Calculations on Ba2Bi3 [Immm, no. 71] (-1% (001) biaxial strain) with r2SCAN yield a longest Ba–X distance (X = first-shell neighbor) of 3.705 Å and a (001) out-of-plane strain of 0.462 %.